Formula & Theory & Remark & Minimum thermal conductivity κ_min at 300 K from the Cahill model [W m⁻¹ K⁻¹] & High-T Cahill-Watson-Pohl minimum thermal conductivity [W m⁻¹ K⁻¹] & Longitudinal speed of sound [km s⁻¹] & Shear wave speed [km s⁻¹] \\
\hline
Al0.57Si0.36Y0.07O1.68 glass & r2SCAN+rVV10 & a learned potential made the glass & 1.2 & 1.5 & 6.74 & 3.76 \\